r2SCAN+rVV10 with HSE06 band edges gives N on S's site in Ge2S3 in Pnma (site 4c at 0.27 0.25 0.71) (remark: further charges may be stable) a (+/−) level relative to the valence band maximum of 0.12 eV and a (+/−) level's depth below the conduction band minimum of 0.87 eV.
r2SCAN+rVV10 with HSE06 band edges gives a Pnma SnSe(100)/Pnma SnS(100) heterostructure a valence-band edge of SnSe above that of SnS of 0.0727 eV and a conduction-band edge of SnSe above that of SnS of -0.173 eV.
r2SCAN+rVV10 gives indium(III) antimonide in R-3m a density of 5.61 g/cm³, a decomposition energy ΔEd (compound minus competing phases) of 101 meV per atom and a cohesive energy Ec of 2.82 eV/atom. In experiments on InSb (F-43m), the cohesive energy is 523 kJ/mol (298 K, enthalpy of atomization at 25 C). In experiments on InSb (zinc blende, F-43m), the density is 5.789 g/cm³.
HSE06 + spin-orbit coupling gives the junction between InAs0.8125Sb0.1875 and Al0.9375Ga0.0625Sb, pseudomorphic on In0.125Ga0.875Sb(001) a conduction-band edge of Al0.9375Ga0.0625Sb above that of InAs0.8125Sb0.1875 of 1.405 eV, a valence-band edge of InAs0.8125Sb0.1875 above that of Al0.9375Ga0.0625Sb of -0.010 eV, a calculated band gap Eg of InAs0.8125Sb0.1875 of 0.108 eV and a calculated band gap Eg of Al0.9375Ga0.0625Sb of 1.503 eV.
r²SCAN gives PdCuCsF5 in Imma an E_hull of 12 meV per atom, a cohesive energy Ec of 3.65 eV/atom and a density of 4.98 g/cm³.
r²SCAN gives ZnPt2Pd2 in Immm a maximum ρλ over the transport axes of 25.4 ×10⁻¹⁶ Ω m².
r²SCAN gives BiAg3O3 in I4_1 a rate of change of the band gap with pressure of 0.1 meV/GPa, a calculated slope of Eg versus the natural logarithm of volume of -0.01 eV, a calculated direct band gap deformation potential ∂Eg,dir/∂ln V of -0.25 eV and a B of 63.1 GPa.
r2SCAN+rVV10 predicts that Bi2Ba3Sb4 in C2/m has a per-atom electron population of the occupied Ba(5p) states of 6.0, a centre of gravity of the occupied Ba 5p states with respect to the Fermi energy of -14.21 eV, a per-atom electron population of the occupied Bi(6s) states of 1.9, a centre of gravity of the occupied Bi 6s states with respect to the Fermi energy of -10.97 eV, a per-atom electron population of the occupied Bi(6p) states of 3.7 and a centre of gravity of the occupied Bi 6p states with respect to the Fermi energy of -2.55 eV.
r²SCAN predicts that Y2FeCoGe2C in Cm has a shear modulus of elasticity of 67.0 GPa, an E-modulus of 167 GPa, a Poisson's ratio ν of 0.24, a density of 6.56 g/cm³, a B of 108 GPa and a universal elastic anisotropy index of 0.72.
r²SCAN predicts that KO8 in P1 has a mean Bader charge on potassium atoms of 0.91 e and a mean Bader charge on oxygen atoms of -0.11 e.
r²SCAN gives Föppl-structure lithium peroxide a ΔHf of -1.53 eV/atom. In experiments on Li2O2 (P63/mmc), the formation enthalpy is -632.62 kJ/mol, or -1.6392 eV/atom (hexagonal, 298 K).
PET-OMat-S (machine-learned potential) predicts that ordered Fe3Ga0.5In0.5 in P4/mmm has a second-order elastic constant C44 of 100.1 GPa and a VRH Poisson's ratio of 0.311.
r2SCAN + spin-orbit coupling predicts that ScCuBaTeSe2 in Cmcm (remark: The undoped crystal's own electrons and holes change the coefficient by 10 μV/K or more up to 10¹⁸ per cm³ at 600 K and up to 10¹⁹ at 900 K, and the second set's often at heavier doping and lower temperature too. Those values hang on the gap, and on giving electrons and holes the same relaxation time. r2SCAN usually makes a gap too narrow. HSE06 gives these bands a gap of 0.93 eV) has an electrical conductivity per relaxation time σ/τ of the undoped material at room temperature of 0.00010 ×10¹⁸ per Ω m s, an electrical conductivity per relaxation time σ/τ of the undoped material at 600 K of 0.035 ×10¹⁸ per Ω m s and an electrical conductivity per relaxation time σ/τ of the undoped material at 900 K of 0.31 ×10¹⁸ per Ω m s.
r²SCAN gives Pt3RhSc2Si4 in P-4m2 an average volume per atom of 16.0 Å³/atom.
r²SCAN predicts that Al2Li2Se3S in C2 has a magnetization M of 0.00 μ_B/atom.
LDA gives PbCu2Y in Fm-3m a second-order elastic constant C44 of 43.98 GPa, a VRH Poisson's ratio of 0.339, a polycrystalline longitudinal elastic wave velocity vl of 3.764 km s⁻¹, a polycrystalline transverse sound velocity of 1.856 km s⁻¹ and a Debye temperature ΘD from the average sound velocity of 238.2 K.
r²SCAN predicts that Fe5Pt in C2/m (non-spin-polarized) has an average volume per atom of 10.9 Å³/atom.
DD-r2SCANH with spin-orbit coupling predicts that BeZnTe2 in P-4m2 has an offset of the lowest direct gap above the band gap computed with DD-r²SCANH of 0.32 eV.
r2SCAN + spin-orbit coupling predicts that conduction-band electrons in Ir2SrP2 in P3_221 (remark: The undoped crystal's own electrons and holes change the coefficient by 10 μV/K or more up to 10¹⁸ per cm³ at 300 K, up to 10²⁰ at 600 K and up to 10²⁰ at 900 K, and the second set's often at heavier doping and lower temperature too. Those values hang on the gap, and on giving electrons and holes the same relaxation time. r2SCAN usually makes a gap too narrow. HSE06 gives these bands a gap of 0.51 eV) has a maximum S²σ/τ at room temperature for abs(S) ≥ 100 μV/K of 18 ×10¹⁰ W/(m K² s).
r²SCAN predicts that Al4AuAg3Y2 in P-4m2 has a real part of the dielectric function at 633 nm of -5.4 and an imaginary dielectric function ε2(633 nm) of 7.7.
r2SCAN+rVV10 with HSE06 band edges predicts that a Fd-3m LuRh2(100) contact to Cmcm Ta3N5(110) (remark: this method failed a lab check: a barrier's change between two metals on one substrate) has a φBn of 0.21 eV and a φBp of 2.03 eV.
r²SCAN gives the (1 1 0) Ga3PdMg4 surface in Pmm2 (remark: perhaps lowered by a distortion) a surface formation energy of 0.77 J/m^2.
r2SCAN+rVV10 predicts that Fd-3m LaRu2(111) on P63/mmc LiO(0001) has a shortest interatomic distance across the interface of 1.78 angstrom and an interface dipole Δ of -0.14 eV.
r²SCAN gives CaMg2Au in Cmcm an orbital-resolved DOS at EF for Ca 3d (eV⁻¹ per Ca atom) of 0.59 and an orbital-resolved DOS at EF for Au 5d (eV⁻¹ per Au atom) of 0.039.